## Co4Fe3Mn (space group Im-3m, No. 229)
r²SCAN results
ΔH_f: -0.2 eV atom⁻¹

## C14H15N3OS (space group P2_1, No. 4)
r2SCAN+rVV10 results
ΔH_f: -0.1 eV atom⁻¹

## 1T-ZrS2 (space group P-3m1, No. 164)
r²SCAN results
ΔH_f: -1.8 eV atom⁻¹
expt.: formation enthalpy -577.39 kJ/mol (α, 298 K)

## Hf3ZrS5Te3 (space group P3m1)
DFT-LDA results
remark: doubtful: it includes the strain energy of another functional's geometry
ΔH_f: -1.4 eV atom⁻¹

## In3FeSc4 (space group P4/mmm, No. 123)
r²SCAN results
ΔH_f: -0.4 eV atom⁻¹

## weberite-type NbGd3O7 (space group Cmcm, No. 63)
r²SCAN results
ΔH_f: -3.6 eV atom⁻¹

## NbOI3 (space group C2, No. 5)
r2SCAN+rVV10 results
ΔH_f: -1.2 eV atom⁻¹

## In4LaSr2Ba (space group R-3m, No. 166)
r²SCAN results
ΔH_f: -0.5 eV atom⁻¹